Formula	Space group	Case	Functional	Remark	Result
LiMg3Zn	Cmcm	-	DFT-r2SCAN	-	number of electrons per f.u. not assigned to any atom 0.20
NpI3Br	Cmcm	-	DFT-HSE06	-	theoretical direct gap E_g^dir 1.93 eV
ordered Sr0.5Ca0.5F2	R-3m	holes	HSE06 + spin-orbit coupling	-	900 K Seebeck coefficient when doped to 1e+18 carriers per cubic centimeter 884 μV/K; 900 K Seebeck coefficient when doped to 1e+19 carriers per cubic centimeter 686 μV/K; 900 K Seebeck coefficient when doped to 1e+20 carriers per cubic centimeter 487 μV/K; 900 K Seebeck coefficient when doped to 1e+21 carriers per cubic centimeter 290 μV/K
Rb2Na2TiSe4	C222	-	BEEF-vdW	-	heat of formation -1.22 eV/atom
K2PbCl2F2	I4/mmm	-	r2SCAN shifted to the HSE06 gap + spin-orbit coupling	-	zero-frequency electronic refractive index 1.70; high-frequency dielectric constant ε_∞ 2.88; index of refraction at 589 nm 1.74; long-wavelength refractive-index anisotropy 0.109; birefringence (λ = 589 nm) 0.118; Abbe number 19
Al0.938Mo0.062P	F-43m	random-alloy phase	DFT-HSE06	-	theoretical VBM–CBM gap 0.64 eV
RbTiF4	P4/mbm	-	r2SCAN+U	-	conduction-band effective mass 15.00 m_e
BiAsO4	P21/c	As vacancy	DFT-HSE06	-	E(-1/-5) - E_VBM 2.43 eV; E_CBM - E(-1/-5) 2.39 eV
RbIO2F2	Pca21	-	DFT-r2SCAN	-	maximum phonon wavenumber 858 1/cm; highest zone-centre LO frequency 858 1/cm; mean phonon frequency 257 1/cm; T_D derived from the average phonon frequency 494 K; largest gap in the vibrational density of states (VDOS) 256 1/cm; phonon zero-point energy E_ZP 47.9 meV per atom
glassy 56SiO2·44CaO	-	-	r2SCAN+rVV10	a learned potential made the glass	material density 2.676 g cm⁻³; E 63.215 GPa; mean coordination of the cations 4.877; average bond distance 2.030 Å; per-atom formation energy -3.165 eV/atom
scheelite HfGeO4	-	-	DFT-PBEsol	-	lowest optical phonon frequency at Γ (imaginary shown as negative) 139.9 1/cm
Gd(NO3)(OH)2	P21	-	DFT-r2SCAN	in its own antiferromagnetic order	magnetization M 0.00 μB/atom